DFT results

Calculations on a (001)-oriented surface of orthorhombic Hg(OH)F (mercury(II) hydroxide fluoride) in P212121 (Hg-terminated, with OHF beneath, from the bulk band edges) with hybrid DFT (HSE06) yield a surface electron affinity of 4.51 eV. Calculations on ZnFe3O(PO4)3 in P21/m with r2SCAN+U yield a computed band gap of 2.28 eV. With DFT (r2SCAN), we obtain for La3Pd4Al4 in I-43m a states at the Fermi level per eV per atom of its element (La 5d) of 1.73, a states at the Fermi level per eV per atom of its element (La 4f) of 0.16, a states at the Fermi level per eV per atom of its element (Pd 4d) of 0.30 and a states at the Fermi level per eV per atom of its element (Al 3p) of 0.89. Calculations on orthorhombic AgBa in Cmcm with DFT (r2SCAN) yield a permittivity at 633 nm (ε1) of -4.8 and a permittivity at 633 nm (ε2) of 8.5. With DFT (r2SCAN), we obtain for α-aluminum fluoride a rms displacement along one axis (F, 0 K) of 5.7 pm, a rms displacement along one axis (F, 300 K) of 8.5 pm, a rms displacement along one axis (Al, 0 K) of 4.1 pm and a rms displacement along one axis (Al, 300 K) of 6.1 pm. With hybrid DFT (HSE06), we obtain for tetragonal HgAu2GeS4 in I-42m a computed smallest direct gap of 0.264 eV. Calculations on a (0001)-oriented surface of hexagonal Bi3Au3Ba in P63/m (thickness t = 9.6 Å) with DFT (PBEsol) yield a surface energy of 0.59 J/m². With DFT (r2SCAN), we obtain for monoclinic VPaTlO5 in C2/c a Curie temperature of 18 K, a mean field temperature of 23 K, a Curie Weiss temperature of 23 K, a magnon bandwidth of 19 meV, a spin wave stiffness of 66 meV Å² and an exchange stiffness of 0.19 pJ/m. With DFT (r2SCAN), we obtain for tetragonal InZn2Pd5 in I4/mmm an elastic constant (C11) of 223 GPa, an elastic constant (C12) of 118 GPa, an elastic constant (C13) of 141 GPa, an elastic constant (C33) of 195 GPa, an elastic constant (C44) of 76.8 GPa and an elastic constant (C66) of 64.8 GPa. With DFT (r2SCAN), we obtain for tetragonal Ag4MgP2 in P42/mnm a lowest optical phonon at the zone centre (negative if imaginary) of -73.93 cm⁻¹. Calculations on F-43m ZnS(110)/I-42d ZnGeP2(110) with r2SCAN+rVV10 with HSE06 band edges yield a valence offset (film less substrate) of -1.23 eV and a conduction offset (film less substrate) of 0.303 eV. With r2SCAN with HSE06 band edges, we obtain for NbSi2 on AlSb(001) (remark: this method failed a lab check: a barrier's change between two contacts on one III–V crystal; this method failed a lab check: a barrier's change between two nitrides or other such compounds on Si or Ge) an electron barrier of 0.92 eV and a hole barrier of 0.65 eV.